DFT results

Task: estimate the r2SCAN+rVV10 result for Au₄MoTe₄ in P3.
Answer: unit cell volume 1719 Å³, number of formula units Z 8 and volume per atom 23.88 Å³

Q: What does optB88-vdW give for MgLaAgSi2 in I-4m2?
A: The cell volume V is 208.5 Å³ and the number of atoms in the cell is 10.